lanthanum tantalum oxide LaTa4O12 in Im-3m
functional: DFT-HSE06
computed gap of one spin: 3.79 eV

TlSb3F18 in P-3
functional: r2SCAN+rVV10
computed least direct gap: 3.47 eV
computed band gap with spin-orbit coupling: 3.49 eV

As2O5 in P4_12_12, molybdenum at the arsenic position (MoAs), site 4a at 0.1 0.1 0
functional: r2SCAN with HSE06 band edges
transition level above valence band (+1/0): 2.67 eV
transition level below conduction band (+1/0): 1.02 eV

Pb8In15SbO40 in Cm, (11-1) surface
functional: DFT-r2SCAN
surface energy: 0.8 J/m2

Co-Cu-Al compound CoCu2Al4 in C2/m, +1% biaxial strain in the (001) plane
functional: DFT-HSE06
volume: 14 Å³/atom

Pt-Cu-Zn compound PtCu15Zn4 in P4/mmm
functional: DFT-r2SCAN
mean Bader basin volume (Pt): 17.6 Å³
mean Bader basin volume (Cu): 11.8 Å³
mean Bader basin volume (Zn): 11.7 Å³

CmOCl in P4/nmm
functional: DFT-r2SCAN
electron density of states mass: 2.0 m_e
effective density of conduction states at 300 K: 7.2e+19 per cm³
distance to the next conduction band of its spin: 0.24 eV
hole mass: 3.1 m_e
hole density of states mass: 5.4 m_e
effective density of valence states at 300 K: 3.2e+20 per cm³

strontium lutetium tungsten oxide Sr2LuWO6 in C2/m
functional: DFT-r2SCAN
shortest distance from Lu to its first shell of neighbours: 2.176 Å
longest distance from Lu to its first shell of neighbours: 2.181 Å

tachyhydrite (CaMg2Cl6·12H2O)
functional: r2SCAN+rVV10
quadrupole coupling size (Mg): 0.492 MHz
highest NQR line (Mg): 0.148 MHz
field gradient Vzz (Cl): -1.51 ×10²¹ V/m²
field gradient's asymmetry (Cl): 0.30
quadrupole coupling size (Cl): 2.97 MHz
highest NQR line (Cl): 1.51 MHz

Y-Ag-Zn compound YAgZn in P6_3/mmc
functional: DFT-r2SCAN
interband ε2 (0.5 eV): 56
interband ε2 (0.75 eV): 57
interband ε2 (1 eV): 30
interband ε2 (1.25 eV): 16
interband ε2 (1.5 eV): 18
interband ε2 (2 eV): 8.3

Sc-Fe-Ga compound ScFeGa5 in P4/mmm
functional: DFT-r2SCAN
lowest optical phonon at the zone centre (negative if imaginary): 96.22 cm⁻¹

Ti2I3Br in Pmn21
functional: r2SCAN+U+rVV10 shifted to the HSE06 gap
computed onset above band gap: 0.17 eV
onset of direct absorption at 10 per μm: 3.67 eV
direct absorption at 589 nm: 0.00 per μm
efficiency of an ideal solar cell 0.5 μm thick by direct absorption: 7.5 %

ZnSeO3 in C2/m
functional: r2SCAN+rVV10 shifted to the HSE06 gap
refractive index at 589 nm (nearly perpendicular to the ab plane): 1.79
refractive index at 589 nm (along b): 1.98
refractive index at 589 nm (at 6° from a): 2.01

cesium silver telluride CsAgTe in P6_3/mmc
functional: DFT-r2SCAN
lowest optical phonon at the zone centre (negative if imaginary): 34.90 cm⁻¹

MnInAlF6 in P312
functional: r2SCAN+U
effective density of valence states at 300 K: 6.3e+19 per cm³
distance to the next valence band of its spin: 0.50 eV
distance to the valence top of the other spin: 0.26 eV

amorphous Sb15Se51S34
functional: r2SCAN+rVV10
remark: a learned potential made the glass; this method failed its lab check; its conductivities tend to be low
Allen-Feldman thermal conductivity (100 K): 0.132 W/(m K)
Allen-Feldman thermal conductivity (150 K): 0.138 W/(m K)
Allen-Feldman thermal conductivity (200 K): 0.141 W/(m K)
Allen-Feldman thermal conductivity (250 K): 0.142 W/(m K)
Allen-Feldman thermal conductivity (400 K): 0.144 W/(m K)
Allen-Feldman thermal conductivity (500 K): 0.144 W/(m K)

film of cubic InP(100) on orthorhombic Al4CO4(010)
functional: r2SCAN+rVV10
work of separation: 1.27 J/m²
shortest distance across: 2.17 Å
interface dipole: 0.775 eV

cubic AgCl(100) covered by trigonal CaSb2O6(10-11)
functional: r2SCAN+rVV10 with HSE06 band edges
valence offset (film less substrate): -2.39 eV
conduction offset (film less substrate): 0.0593 eV

BaPt in P63/mmc
functional: DFT-r2SCAN
absorption of a small sphere in water (400 to 700 nm): 15 μm²/μm³
absorption of a small sphere in water (700 to 1350 nm): 8.0 μm²/μm³

Au-Cu compound AuCu3 in I4/mmm, (100) facet, 3.7 Å film
functional: DFT-HSE06
computed band gap: 0.0 eV
measured: bulk AuCu3 (phase not stated): band gap 0 eV (metallic, no gap)

Rh2Pd3Bi4 in Pmmn
functional: r2SCAN+rVV10
volume: 21 Å³/atom

potassium cadmium fluoride K5Cd3F12 in P-62m
functional: DFT-r2SCAN
magnetisation: 0.034 T
spin polarisation at Fermi level: -100 %

C10H10N2O2 in P2_1/c
functional: r2SCAN+rVV10
mean Bader basin volume (C): 10.5 Å³
mean Bader basin volume (H): 5.5 Å³
mean Bader basin volume (O): 16.4 Å³
mean Bader basin volume (N): 14.2 Å³

amorphous Ge48Te52
functional: r2SCAN+rVV10
remark: a learned potential made the glass; this method failed its lab check; its conductivities tend to be low
Allen-Feldman thermal conductivity (600 K): 0.178 W/(m K)